{"compound": "cubic Ba2HfSnO6 (barium hafnium tin oxide)", "space_group": "No. 225", "method": "r2SCANh", "cell volume V [Å³]": 568.8, "number of formula units Z": 4, "volume per atom [Å³]": 14.22}